First-principles data

Within PBE, hexagonal close-packed Nb is found to have a conventional cell volume (2 atoms) of 37.15 Å³ and a volume per atom of 18.57 Å³.
Within r2SCAN+D3(BJ), LiC (P63/mmc) is found to have a volume of the unit cell of 44.24 Å³ and a number of formula units Z of 2.
pre-perovskite TiPbO3 was studied in r2SCAN, where its unit cell volume equals 589.2 Å³ and its number of atoms in the cell equals 40.
AlGaAs2 (P3m1) was studied in PBEsol, where its unit cell volume equals 273.0 Å³ and its number of formula units Z equals 3.